First-principles data

r²SCAN run on Hf₂TiC₃ (hafnium titanium carbide) in Immm, #71 finished: bulk modulus B = 247 GPa
r²SCAN run on W-Ga-Al compound WGaAl₄ in P6₃22, #182 finished: bulk modulus B = 138 GPa
PET-OMat-S+D3(BJ) (machine-learned potential) run on YVS4 in P-1 finished: bulk modulus B = 22 GPa
r²SCAN run on Zr-Ti-Rh compound ZrTiRh in Imma, #74 finished: bulk modulus B = 162 GPa
r²SCAN run on Zr2FeIr in Fm-3m finished: bulk modulus B = 168 GPa
PBEsol run on TiCuAl2 in P4mm finished: bulk modulus B = 117 GPa
PET-OMat-S (machine-learned potential) run on Ba-Cu-Ga compound BaCu₂Ga₅ in Immm, #71 finished: bulk modulus B = 56 GPa
r²SCAN run on Mn-Co-Sn compound MnCoSn₄ in I4/m, #87 finished: bulk modulus B = 74 GPa